First-principles data

At the AM05 level, tetragonal intermetallic TaCu2Al5 (space group I4/mmm) shows a density of states within about 0.2 eV of the Fermi energy of 0.383 states/eV per atom.

When undoped InSe (rhombohedral, R3m) is measured, the band gap is 1.32 eV (indirect). According to HSE06+D3(BJ), a Ca_In center (site 1 of 2) in rhombohedral indium(II) selenide (1 out of 14) has a calculated width of the largest electronic gap close to E_F of 0.917 eV and a calculated highest occupied to lowest unoccupied eigenvalue gap of 0.000 eV.

According to hybrid DFT (HSE06), a Co_Al center in a-LaAlO3 (remark: this method missed its lab check; a learned potential made the glass; only 3 of 6 sites gave a value; often inside a band) has a standard deviation over sites of the vertical charge transition level above the VBM, charge 0 to +1 of 0.06 eV.

At the DFT (LDA) level, trigonal GaSF (space group P3m1) shows an effective mass of electrons of 0.26 m₀.

According to hybrid DFT (HSE06), La 3d5/2 core-level photoemission in hexagonal lanthanum sesquioxide has a core-level binding energy referenced to the VBM of 826.70 eV.

At the DFT (PBEsol) level, tetragonal ordered Hf0.5Zr0.5VSi (space group I4mm) shows an elastic stiffness coefficient c33 of 342.1 GPa, an elastic stiffness coefficient c44 of 108.8 GPa and a polycrystalline Poisson's ratio ν (Hill average) of 0.314.

As measured, FeSbO4 (rutile, P42/mnm) has a density of 6 g/cm³ (powder). According to DFT (PBEsol), FeSbO4 (space group I41md) has a density of 6.075 g/cm³, an average nearest-neighbor distance of 1.983 Å, an a-axis lattice constant of 6.534 Å, a unit-cell parameter c of 6.186 Å and an average nearest-neighbor distance at the 6-coordinate Sb site of 2.000 Å.

At the hybrid DFT (HSE06) level, triclinic C12H14ClN5O4 (space group P-1) shows a calculated VBM–CBM gap of 3.8 eV.

According to DFT (r2SCAN), the zinc blende cadmium monosulfide(110) surface (space group F-43m) (CdS-terminated, with CdS beneath) has a surface energy per unit area of 0.5 J m⁻².

At the hybrid DFT (HSE06) level, monoclinic RbAlS2 (rubidium aluminum sulfide) (space group C2/c) shows a calculated VBM–CBM gap of 4.4 eV.

Measurements on unstrained MoGe2 (β, I4/mmm) find a = 3.313, c = 8.195 Å (X-ray diffraction). Measurements on unstrained MoGe2 (β, MoSi2 type, I4/mmm) find a density of 8.91 g/cm³ (calculated from X-ray cell). According to DFT (r2SCAN), β-MoGe2 (space group I4/mmm) (+1.6% uniaxial strain along [110]) has an a-axis lattice constant of 3.345 Å, a unit-cell parameter c of 8.167 Å, a density of 8.769 g/cm³, an average nearest-neighbor distance of 2.658 Å, a shortest Mo–neighbor distance in the first coordination shell of 2.691 Å and a d_max from Mo to its first coordination shell of 2.763 Å.

According to LDA+U, half-Heusler TbNiBi has a maximum atom-resolved spin moment of 5.941 Bohr magnetons.

According to DD-RSH-CAM, a N_O center in cubic ordered BaZr0.5Ti0.5O3 (space group Fm-3m) has an E(3+/2+) - E_VBM of 1.72 eV, an E_CBM - E(3+/2+) of 3.16 eV, an E(0/−) - E_VBM of 2.35 eV and an E_CBM - E(0/−) of 2.54 eV.

At the r²SCAN+U level, orthorhombic CaMg2VF8 (calcium magnesium vanadium fluoride) (space group Cmmm) shows a per-atom electron population of the occupied V(3d) states of 3.4, a VBM-referenced center of mass of the occupied V 3d partial DOS of -0.76 eV, a per-atom electron population of the occupied F(2p) states of 5.8 and a VBM-referenced center of mass of the occupied F 2p partial DOS of -6.23 eV.

At the DFT (r2SCAN) level, Mg8Ru (space group I4/mmm) shows a L* value of 87, a redness (a*) of 0.00, a b* of -3 and a C* value in CIELAB color space of 3.

According to MACE-MPA-0+D3(BJ) (machine-learned potential), orthorhombic Cs3Au2I (cesium gold iodide) (space group Immm) has a lowest zone-center optical phonon frequency (negative if imaginary) of 22.12 1/cm.

At the r²SCAN+rVV10 level, orthorhombic CsCuHfSe2S (space group Cmcm) shows a ΔE_hull of 0.0 meV per atom, an atomisation energy per atom of 4.73 eV/atom, a density of 6.29 g/cm³ and a formation energy with SOC of -1.383 eV/atom.

At the DFT (r2SCAN) level, YCu3Si2 (space group C2/m) shows a σ_abs/V for a small spherical nanoparticle in water at λ = 400–700 nm of 18 μm²/μm³ and a σ_abs/V for a small spherical nanoparticle in water at λ = 700–1350 nm of 6.9 μm²/μm³.

At the r²SCAN+D3(BJ) level, rhombohedral ordered HgSe0.4Te0.6 (space group R3m) (using the Cd5Se2Te3 cell parameters) shows a calculated VBM–CBM gap of 0.0 eV.

According to r²SCAN+U, cubic Cu3WO6 (copper tungsten oxide) (space group Pa-3) has a main component V_zz of the EFG tensor at Cu of 14.7 ×10²¹ V/m², an electric field gradient asymmetry η at the copper nucleus of 0.89, a modulus of the copper nuclear quadrupole coupling e²Qq/h of 78.0 MHz, a maximum copper nuclear quadrupole resonance (NQR) frequency of 43.8 MHz, a main component V_zz of the EFG tensor at W of 16.8 ×10²¹ V/m² and an electric field gradient asymmetry η at the tungsten nucleus of 0.00.

At the r²SCAN+U level, orthorhombic MgV2O5 (magnesium vanadium oxide) (space group Cmcm) shows a shear modulus of 42 GPa and a Young's modulus E of 111 GPa.

According to DFT (r2SCAN), tetragonal intermetallic TaNb6W (space group P4/mmm) has an interband part of Im ε(ω) at a photon energy of 0.5 eV of 35, an interband part of Im ε(ω) at a photon energy of 0.75 eV of 11, an interband part of Im ε(ω) at a photon energy of 1 eV of 8.5, an interband part of Im ε(ω) at a photon energy of 1.25 eV of 10, an interband part of Im ε(ω) at a photon energy of 1.5 eV of 13 and an interband part of Im ε(ω) at a photon energy of 2 eV of 19.

According to r²SCAN+rVV10, F-43m AlAs(110) on F-43m CuBr(110) has a work of separation of 1.05 J m⁻², a minimum distance across the interface of 2.29 Å and an interface dipole Δ of 0.23 eV.

At the r²SCAN with HSE06 band edges level, the Zr3Sc/a-ZrO2 interface (remark: a learned potential made the glass; doubtful) shows a p-type SBH of 4.246 eV.